Simulation summary

Cs2Se5 (space group C2/m) by r2SCAN+rVV10 shifted to the HSE06 gap → computed excess of the optical onset over the energy gap 0.06 eV, absorption threshold for vertical transitions at α = 10 μm⁻¹ 2.02 eV, α_dir(589 nm) 14 per μm, η_max of an ideal 0.5 μm thick solar cell (direct transitions only) 27.4 %
KMnCl4 (space group C2/c) by r2SCAN+U+rVV10 shifted to the HSE06 gap → computed excess of the optical onset over the energy gap 0.04 eV, absorption threshold for vertical transitions at α = 10 μm⁻¹ 3.03 eV, α_dir(589 nm) 0.00 per μm, η_max of an ideal 0.5 μm thick solar cell (direct transitions only) 12.5 %
HfS3 (space group Cmcm) by r2SCAN+rVV10 shifted to the HSE06 gap → computed excess of the optical onset over the energy gap 0.60 eV, absorption threshold for vertical transitions at α = 10 μm⁻¹ 2.85 eV, α_dir(589 nm) 0.24 per μm, η_max of an ideal 0.5 μm thick solar cell (direct transitions only) 12.6 %
CsTlBr3 (space group R-3) by r2SCAN+rVV10 shifted to the HSE06 gap → computed excess of the optical onset over the energy gap 0.61 eV, absorption threshold for vertical transitions at α = 10 μm⁻¹ 1.65 eV, α_dir(589 nm) 17 per μm, η_max of an ideal 0.5 μm thick solar cell (direct transitions only) 16.2 %
Ca4SnSe5 (space group C2/m) by r2SCAN+rVV10 shifted to the HSE06 gap → computed excess of the optical onset over the energy gap 0.46 eV, absorption threshold for vertical transitions at α = 10 μm⁻¹ 3.54 eV, α_dir(589 nm) 0.00 per μm, η_max of an ideal 0.5 μm thick solar cell (direct transitions only) 4.5 %
CdO (space group P63/mmc) by r2SCAN shifted to the HSE06 gap → computed excess of the optical onset over the energy gap 0.30 eV, absorption threshold for vertical transitions at α = 10 μm⁻¹ 2.49 eV, α_dir(589 nm) 7.5 per μm, η_max of an ideal 0.5 μm thick solar cell (direct transitions only) 24.0 %
AgRuF5 (space group C2/c) by r2SCAN shifted to the HSE06 gap → computed excess of the optical onset over the energy gap 0.11 eV, absorption threshold for vertical transitions at α = 10 μm⁻¹ 3.00 eV, α_dir(589 nm) 0.00 per μm, η_max of an ideal 0.5 μm thick solar cell (direct transitions only) 10.5 %
Pb2HfO6 (space group P4_2/mnm) by r2SCAN shifted to the HSE06 gap → computed excess of the optical onset over the energy gap 0.63 eV, absorption threshold for vertical transitions at α = 10 μm⁻¹ 3.57 eV, α_dir(589 nm) 0.00 per μm, η_max of an ideal 0.5 μm thick solar cell (direct transitions only) 6.8 %
CsNi(SeO4)2 (space group R-3) by r2SCAN+U shifted to the HSE06 gap → computed excess of the optical onset over the energy gap 0.07 eV, absorption threshold for vertical transitions at α = 10 μm⁻¹ 2.57 eV, α_dir(589 nm) 0.00 per μm, η_max of an ideal 0.5 μm thick solar cell (direct transitions only) 13.6 %
Ga2SeO6 (space group P4_2/mnm) by r2SCAN shifted to the HSE06 gap → computed excess of the optical onset over the energy gap 0.77 eV, absorption threshold for vertical transitions at α = 10 μm⁻¹ 4.51 eV, α_dir(589 nm) 0.00 per μm, η_max of an ideal 0.5 μm thick solar cell (direct transitions only) 3.1 %
Li3Mg5GeBi3 (space group R3m) by r2SCAN shifted to the HSE06 gap+SOC → computed excess of the optical onset over the energy gap 0.45 eV, absorption threshold for vertical transitions at α = 10 μm⁻¹ 1.93 eV, α_dir(589 nm) 15 per μm, η_max of an ideal 0.5 μm thick solar cell (direct transitions only) 10.4 %
C17H13NO3 (space group P-1) by r2SCAN+rVV10 shifted to the HSE06 gap → computed excess of the optical onset over the energy gap 0.03 eV, absorption threshold for vertical transitions at α = 10 μm⁻¹ 2.51 eV, α_dir(589 nm) 0.00 per μm, η_max of an ideal 0.5 μm thick solar cell (direct transitions only) 10.7 %